Simulation summary

At the PET-MAD-S 1.6 (machine-learned potential) level, Cd2ZnTe3 (space group C2, No. 5) shows a volume of the unit cell (Z = 4) of 787.3 Å³.
At the HSE06+D3 level, Bi2S3 (space group Pnma, No. 62) shows a volume of the unit cell of 472.6 Å³ and a number of formula units Z of 4.
At the Stillinger-Weber (force field) level, Cd2STe (space group P-4m2, No. 115) shows a volume of the unit cell of 116.5 Å³ and a number of formula units Z of 1.
At the PET-MAD-S 1.6 (machine-learned potential) level, ZrTiSi2 (space group Pmn21) shows a volume of the unit cell of 130.2 Å³ and a number of formula units Z of 2.
According to PET-MAD-S 1.6 (machine-learned potential), Ga (space group R-3m) has a volume of the unit cell (hexagonal axes, 36 atoms) of 772.7 Å³ and a volume per atom of 21.46 Å³.
At the Stillinger-Weber (force field) level, HgZnSSe (space group P3m1, No. 156) shows a volume of the unit cell of 96.04 Å³ and a number of formula units Z of 1.
According to r2SCAN+D3(BJ)-ATM, Zn4Se3Te (space group P3m1, No. 156) has a volume of the unit cell of 191.1 Å³ and a number of formula units Z of 1.
According to PBEsol, K2AuBr4 (space group P4/mmm, No. 123) has a volume of the unit cell of 232.3 Å³ and a number of formula units Z of 1.